Calculated properties

Cd2 Hg1 S2 Se1 (No. 156) by PET-OMat-S (machine-learned potential) → unit cell volume (Z = 1) 165.9 Å³
Cs2PbZn2Te4 (C2/m) by r2SCAN+rVV10 → unit cell volume (Z = 2) 647.1 Å³
Hf1 O4 Sn1 (No. 31) by r²SCAN → unit cell volume 148.0 Å³, number of atoms in the cell 12
Hg3 Mg1 S4 (No. 215) by r2SCAN+rVV10 → unit cell volume 198.1 Å³, number of formula units Z 1
Hg2 Na3 Pb2 Tm1 (No. 123) by r²SCAN → unit cell volume 209.4 Å³, number of formula units Z 1, volume per atom 26.17 Å³
Ba7 Li2 O40 P12 Pb2 (No. 2) by r2SCAN+rVV10 → unit cell volume 889.2 Å³, number of atoms in the cell 63
C (No. 206) by PBEsol → unit cell volume 88.24 Å³, number of atoms in the cell 16
S8 Ta1 W3 (No. 25) by r2SCAN+D3(BJ) → unit cell volume 219.1 Å³, number of formula units Z 1
NaZnSeH (R-3m) by PBEsol → unit cell volume (hexagonal axes) 430.7 Å³, number of formula units Z 6
Al2 C4 Mo3 Ti3 (No. 164) by r²SCAN → unit cell volume 147.7 Å³, number of formula units Z 1
stannite Cu2ZnGeSe4 (No. 121) by RPBE → unit cell volume (Z = 2) 375.5 Å³
Cd1 Pb1 S1 Se1 (No. 160) by SevenNet-l3i5 (machine-learned potential) → unit cell volume (hexagonal axes, 12 atoms) 304.1 Å³
La1 Pd6 Sn1 (No. 123) by r²SCAN → unit cell volume 276.6 Å³, number of atoms in the cell 16, volume per atom 17.29 Å³
Mg1 O4 Se1 (No. 82) by LDA → unit cell volume (12 atoms) 210.8 Å³
Cu8GaSi2 (Immm) by PBEsol → unit cell volume (22 atoms) 267.4 Å³
Al1 H4 Na1 (No. 88) by r2SCAN+rVV10 → unit cell volume (24 atoms) 265.9 Å³, volume per atom 11.08 Å³
As3 Bi1 Ga3 In1 (No. 160) by GFN1-xTB (tight binding) → unit cell volume (hexagonal axes, Z = 3) 658.5 Å³
As1 Bi1 Ga1 In1 (No. 156) by r²SCAN → unit cell volume 120.7 Å³, number of formula units Z 1
Mg2La2Sb2N (I4/mmm) by LDA → unit cell volume 320.0 Å³, number of formula units Z 2
ordered Mg2Sn0.5Ge0.5O4 (No. 8) by r²SCAN → unit cell volume 280.2 Å³, number of atoms in the cell 28, volume per atom 10.01 Å³
Co2 Sn3 (No. 194) by PBEsol → unit cell volume 180.3 Å³, number of formula units Z 2, volume per atom 18.03 Å³
S2 Se1 Tl1 (No. 1) by r2SCAN+rVV10 → unit cell volume 224.6 Å³, number of atoms in the cell 8
Nb1 O6 Ru1 Sr2 (No. 124) by MACE-MPA-0 (machine-learned potential) → unit cell volume (Z = 2) 261.8 Å³
As2 Na6 Pt1 (No. 166) by r²SCAN → unit cell volume (hexagonal axes, Z = 3) 609.4 Å³